Simulation summary

CeSn3O8 (Pm-3m) | optPBE-vdW (remark: doubtful: the cell and its end members may not have kept one structure) | energy of mixing from CeO2 and SnO2 in the Fm-3m structure 89.78 meV/atom